DFT results

r²SCAN+rVV10 predicts that In5As3Se3 [Pmm2] has a largest phonon frequency in the Brillouin zone of 248 cm⁻¹, a highest zone-center longitudinal optical phonon frequency of 248 cm⁻¹, a phonon band centre of 140 cm⁻¹, a Θ_D from the first moment of the phonon DOS of 268 K, a width of the largest phonon bandgap of 0 cm⁻¹ and a vibrational zero-point energy of 26.0 meV/atom.

DFT (r2SCAN) predicts that Zn2ScSbO6 [R3] has a largest phonon frequency in the Brillouin zone of 732 cm⁻¹, a highest zone-center longitudinal optical phonon frequency of 732 cm⁻¹, a phonon band centre of 354 cm⁻¹, a Θ_D from the first moment of the phonon DOS of 679 K, a width of the largest phonon bandgap of 45 cm⁻¹ and a vibrational zero-point energy of 65.8 meV/atom.

r²SCAN+rVV10 predicts that BiIn2As [I-42d] (remark: may be too low, without LO-TO splitting) has a largest phonon frequency in the Brillouin zone of 214 cm⁻¹.

r²SCAN+rVV10 gives ZrCa6Se8 [Fm-3m] a largest phonon frequency in the Brillouin zone of 269 cm⁻¹, a highest zone-center longitudinal optical phonon frequency of 269 cm⁻¹, a phonon band centre of 154 cm⁻¹, a Θ_D from the first moment of the phonon DOS of 295 K, a width of the largest phonon bandgap of 0 cm⁻¹ and a vibrational zero-point energy of 28.6 meV/atom.

DFT (r2SCAN) gives RuP3 [P-1] a largest phonon frequency in the Brillouin zone of 537 cm⁻¹, a phonon band centre of 325 cm⁻¹, a Θ_D from the first moment of the phonon DOS of 623 K, a width of the largest phonon bandgap of 0 cm⁻¹, a vibrational zero-point energy of 60.4 meV/atom and a gravimetric heat capacity at constant volume (298 K) of 0.415 J/g·K.

r²SCAN+rVV10 gives Y2Te5O13 [P-1] a largest phonon frequency in the Brillouin zone of 844 cm⁻¹, a highest zone-center longitudinal optical phonon frequency of 844 cm⁻¹, a phonon band centre of 332 cm⁻¹, a Θ_D from the first moment of the phonon DOS of 636 K, a width of the largest phonon bandgap of 52 cm⁻¹ and a vibrational zero-point energy of 61.7 meV/atom.

r²SCAN+U gives beta-CrPO4 [Cmcm] a largest phonon frequency in the Brillouin zone of 1204 cm⁻¹, a phonon band centre of 524 cm⁻¹, a Θ_D from the first moment of the phonon DOS of 1005 K, a width of the largest phonon bandgap of 152 cm⁻¹, a vibrational zero-point energy of 97.4 meV/atom and a gravimetric heat capacity at constant volume (298 K) of 0.635 J/g·K.

DFT (r2SCAN) predicts that Na3GaB4O9 [P21/m] has a largest phonon frequency in the Brillouin zone of 1452 cm⁻¹, a highest zone-center longitudinal optical phonon frequency of 1452 cm⁻¹, a phonon band centre of 549 cm⁻¹, a Θ_D from the first moment of the phonon DOS of 1054 K, a width of the largest phonon bandgap of 77 cm⁻¹ and a vibrational zero-point energy of 102.2 meV/atom.

DFT (r2SCAN) predicts that Hf3GeO8 [P-43m] has a largest phonon frequency in the Brillouin zone of 784 cm⁻¹, a highest zone-center longitudinal optical phonon frequency of 771 cm⁻¹, a phonon band centre of 390 cm⁻¹, a Θ_D from the first moment of the phonon DOS of 749 K, a width of the largest phonon bandgap of 37 cm⁻¹ and a vibrational zero-point energy of 72.6 meV/atom.

DFT (r2SCAN) predicts that HZO (HfZrO4) [I4_1md] has a largest phonon frequency in the Brillouin zone of 735 cm⁻¹, a highest zone-center longitudinal optical phonon frequency of 735 cm⁻¹, a phonon band centre of 363 cm⁻¹, a Θ_D from the first moment of the phonon DOS of 696 K, a width of the largest phonon bandgap of 0 cm⁻¹ and a vibrational zero-point energy of 67.4 meV/atom.

r²SCAN+U gives Bi6CoO16S2 [C2] a largest phonon frequency in the Brillouin zone of 1195 cm⁻¹, a highest zone-center longitudinal optical phonon frequency of 1195 cm⁻¹, a phonon band centre of 363 cm⁻¹, a Θ_D from the first moment of the phonon DOS of 697 K, a width of the largest phonon bandgap of 331 cm⁻¹ and a vibrational zero-point energy of 67.5 meV/atom.

r²SCAN+U predicts that double perovskite WCoBa2O6 has a largest phonon frequency in the Brillouin zone of 812 cm⁻¹, a phonon band centre of 305 cm⁻¹, a Θ_D from the first moment of the phonon DOS of 585 K, a width of the largest phonon bandgap of 83 cm⁻¹, a vibrational zero-point energy of 56.7 meV/atom and a gravimetric heat capacity at constant volume (298 K) of 0.330 J/g·K.

DFT (r2SCAN) predicts that Zr3Ca2O8 [C2/m] has a largest phonon frequency in the Brillouin zone of 687 cm⁻¹, a highest zone-center longitudinal optical phonon frequency of 687 cm⁻¹, a phonon band centre of 344 cm⁻¹, a Θ_D from the first moment of the phonon DOS of 659 K, a width of the largest phonon bandgap of 0 cm⁻¹ and a vibrational zero-point energy of 63.9 meV/atom.

DFT (r2SCAN) gives D022 NbAl3 [I4/mmm] (remark: may be too low, without LO-TO splitting) a largest phonon frequency in the Brillouin zone of 400 cm⁻¹.

DFT (r2SCAN) predicts that Al4Ba3O9 [P-1] has a largest phonon frequency in the Brillouin zone of 890 cm⁻¹, a highest zone-center longitudinal optical phonon frequency of 890 cm⁻¹, a phonon band centre of 388 cm⁻¹, a Θ_D from the first moment of the phonon DOS of 745 K, a width of the largest phonon bandgap of 35 cm⁻¹ and a vibrational zero-point energy of 72.2 meV/atom.

r²SCAN+rVV10 predicts that Fr2LiBiBr6 [Fm-3m] has a largest phonon frequency in the Brillouin zone of 243 cm⁻¹, a highest zone-center longitudinal optical phonon frequency of 236 cm⁻¹, a phonon band centre of 84 cm⁻¹, a Θ_D from the first moment of the phonon DOS of 162 K, a width of the largest phonon bandgap of 37 cm⁻¹ and a vibrational zero-point energy of 15.7 meV/atom.